Simulation summary

r²SCAN+rVV10 gives CsReCl₄ [P4/mmm] a unit-cell volume of 460.1 Å³ and a number of atoms in the cell of 12. MACE-MPA-0 (machine-learned potential) gives BaSiS₃ [C2/m] a cell volume of 535.5 Å³ and a number of atoms in the cell of 20.